Calculations on Ag2Au8In [C2/m] with r2SCAN yield a plasma frequency of 6.57 eV, a √⟨v_F²⟩ of 10.6 ×10⁵ m/s, a ρλ of 12.8 ×10⁻¹⁶ Ω m², an ω_p,min of 6.33 eV, a ħω_p (max) of 6.99 eV and a best-axis ρλ of 11.6 ×10⁻¹⁶ Ω m².
Calculations on a (001)-oriented Na2BeGeO4 surface [P21/c] (outermost layer O, subsurface Be, from the bulk band edges) with r2SCAN yield a surface electron affinity (EA) of 1.78 eV.